Computed values

| Compound | Space group | Functional | Result |
|---|---|---|---|
| LiCrV2O7 | C2 | r2SCAN+U | electron effective mass at 12° from [10−1] 1.0 mₑ; electron effective mass at 9° from [101] 6.2 mₑ; me*[010] 8.2 mₑ |
| Sc2TlK3O6 | C2/m | DFT-r2SCAN | effective mass of electrons at an angle of 5° to the crystallographic a axis 0.58 mₑ; me*[010] 0.62 mₑ; electron effective mass at 5° from c* 0.95 mₑ |
| MoMnMg2O6 | P1 | r2SCAN+U | electron effective mass at 18° from [10−1] 0.83 mₑ; mn* at 21° to the bc-plane normal 2.5 mₑ; effective electron mass along a direction 14° from [010] 8.6 mₑ |
| vanadium dioxide | I4/m | r2SCAN+U | electron eff. mass (ab plane) 14 mₑ; electron effective mass along [001] 1.5 mₑ |
| Mn5CoO12 | C2/m | r2SCAN+U+rVV10 | effective mass of electrons at an angle of 16° to the crystallographic a axis 1.9 mₑ; me*[010] 2.3 mₑ; electron effective mass at 16° from c* 4.6 mₑ |
| C14H15BrN2O2 | C2 | r2SCAN+rVV10 | electron effective mass along [001] 8.1 mₑ; me*[010] 19 mₑ |
| TlAcTeO6 | P-31c | DFT-r2SCAN | electron eff. mass (ab plane) 0.40 mₑ; electron effective mass along [001] 0.51 mₑ |
| CuPuBr6 | C2/m | r2SCAN+rVV10 | electron effective mass at 2° from [101] 1.8 mₑ; me*[010] 7.3 mₑ; electron effective mass at 2° from [10−1] 23 mₑ |